Within DFT-PBEsol, NiCo4Ir (space group C2) is found to have a cell volume (12 atoms) of 133.0 Å³ and a volume per atom of 11.08 Å³.
Within DFT (r2SCAN), ScAlCTe (space group P41) is found to have a volume of the unit cell of 337.1 Å³ and a number of atoms in the cell of 16.
C9H10CeNO12 (space group P-1) was studied in r²SCAN+rVV10, where its conventional cell volume (Z = 2) equals 616.4 Å³.
Within PET-OMat-S (machine-learned potential), HfTa2N3 (space group P2/m) is found to have a unit-cell volume (12 atoms) of 132.8 Å³.
Cu8La4Ge2Sb5P (space group I-42m) was studied in DFT (r2SCAN), where its conventional cell volume equals 812.6 Å³ and its number of formula units Z equals 2.
Within rev-vdW-DF2, Cd2ScPd2 (space group C2/m) is found to have a cell volume V of 179.0 Å³ and a number of formula units Z of 2.
Within PBE+D3(BJ), TaMoSe4 (space group P-3m1) is found to have a conventional cell volume (12 atoms) of 246.8 Å³ and a volume per atom of 20.56 Å³.
Within DFT (r2SCAN), Ag3ReCl2F6 (space group C2/m) is found to have a volume of the conventional unit cell (Z = 2) of 425.5 Å³.
Al3Cu2 (space group P-3m1) was studied in DFT-PBEsol, where its unit-cell volume equals 72.60 Å³ and its number of atoms in the cell equals 5.
NiLi2H4 (space group I4/mmm) was studied in DFT (r2SCAN), where its conventional cell volume equals 103.6 Å³, its number of formula units Z equals 2 and its volume per atom equals 7.400 Å³.
Within DFT (r2SCAN), Ag16Hg7Ge8NbS32 (space group P1) is found to have a conventional cell volume of 1484 Å³, a number of formula units Z of 1 and a volume per atom of 23.19 Å³.
Within DFT-PBE, SnSi3C2Ge2 (space group Pm) is found to have a cell volume V of 268.6 Å³ and a number of formula units Z of 2.